Calculated properties

formula	symmetry	method	remark	theoretical smallest direct gap [eV]
YAgSe<sub>2</sub>	Pmm2	PBE0	doubtful: the step to a band edge, which was taken from another method's bands, may not hold here	2.415